| Compound | Space group | System | Theory | Remark | Result |
|---|---|---|---|---|---|
| Cd5SeTe4 | I-4m2 | - | MACE-MPA-0 (machine-learned potential) | - | lowest zone-center optical phonon frequency (negative if imaginary) 28.43 cm⁻¹ |
| SnGa2MgO6 | R3 | - | r²SCAN+D3(BJ) | - | lowest zone-center optical phonon frequency (negative if imaginary) 164.7 cm⁻¹; average electronic part of the relative permittivity 3.836; directionally averaged long-wavelength refractive index 1.959; signed birefringence (nε − nω) -0.034 |
| CuZnLaCa | P3m1 | - | DFT (PBEsol) | - | lowest zone-center optical phonon frequency (negative if imaginary) 52.70 cm⁻¹; phonon-limited basal-plane resistivity at 300 K 89.68 μΩ·cm; e-ph resistivity at 300 K (I ∥ c) 58.66 μΩ·cm; λ 0.342; electronic MFP λe (T = 300 K) 4.316 nm |
| HfAl2MgO6 | R3 | in the MgGa2HfO6 lattice | MACE-MPA-0 (machine-learned potential) | - | lowest zone-center optical phonon frequency (negative if imaginary) 153.6 cm⁻¹ |
| RhNiMg4 | Cmmm | -2% (010) biaxial strain | hybrid DFT (HSE06) | - | lowest zone-center optical phonon frequency (negative if imaginary) 144.5 cm⁻¹ |
| CaSrAsBr | R3m | - | DFT (r2SCAN) | - | lowest zone-center optical phonon frequency (negative if imaginary) 66.28 cm⁻¹; average κL at 300 K 1.468 W m⁻¹ K⁻¹; lattice thermal conductivity κ⊥ (normal to c) at 300 K 1.708 W m⁻¹ K⁻¹; c-axis component of the lattice thermal conductivity tensor at 300 K 0.989 W m⁻¹ K⁻¹; directionally averaged lattice thermal conductivity at 300 K without isotope scattering 1.480 W m⁻¹ K⁻¹ |
| normal spinel zinc orthostannate | - | in the Zn2PbO4 lattice | PBEsol+U+SOC | - | lowest zone-center optical phonon frequency (negative if imaginary) 99.24 cm⁻¹ |
| LiAgF2 | Pmma | - | SevenNet-0 (machine-learned potential) | doubtful: it relaxed to a cell whose proportions differ from the given one's by over 8% | lowest zone-center optical phonon frequency (negative if imaginary) -205.9 cm⁻¹ |
| TlHg2LiTe2Se2 | C2 | - | DFT (r2SCAN) | - | lowest zone-center optical phonon frequency (negative if imaginary) 21.89 cm⁻¹ |
| C6H2Cl2O4 | P21/c | - | rVV10 | - | lowest zone-center optical phonon frequency (negative if imaginary) 70.11 cm⁻¹ |
| WMoSiGe3 | Cm | - | MACE-MPA-0 (machine-learned potential) | - | lowest zone-center optical phonon frequency (negative if imaginary) 122.6 cm⁻¹ |
| ordered Ga0.6Al0.4As0.6P0.4 | Cm | +2.25% shear, axes [001] and [010] | DFT (PBEsol) | - | lowest zone-center optical phonon frequency (negative if imaginary) 68.47 cm⁻¹ |
| Ga3ZrHf2 | Cmmm | +1.5% (001) biaxial strain | hybrid DFT (HSE06) | - | lowest zone-center optical phonon frequency (negative if imaginary) 108.3 cm⁻¹ |
| RhCsSe2 | P-3m1 | - | DFT (r2SCAN) | - | lowest zone-center optical phonon frequency (negative if imaginary) 54.90 cm⁻¹; average κL at 300 K 5.062 W m⁻¹ K⁻¹; lattice thermal conductivity κ⊥ (normal to c) at 300 K 6.367 W m⁻¹ K⁻¹; c-axis component of the lattice thermal conductivity tensor at 300 K 2.452 W m⁻¹ K⁻¹; directionally averaged lattice thermal conductivity at 300 K without isotope scattering 5.149 W m⁻¹ K⁻¹ |
| SnAg2Au3 | R32 | - | DFT (PBEsol) | - | lowest zone-center optical phonon frequency (negative if imaginary) 52.63 cm⁻¹; phonon-limited basal-plane resistivity at 300 K 13.39 μΩ·cm; e-ph resistivity at 300 K (I ∥ c) 15.47 μΩ·cm; λ 0.357; electronic MFP λe (T = 300 K) 12.89 nm |
| Zr3LaN4 | Cmmm | - | DFT (PBEsol) | - | lowest zone-center optical phonon frequency (negative if imaginary) 107.2 cm⁻¹; λ 0.614; electronic MFP λe (T = 300 K) 5.798 nm |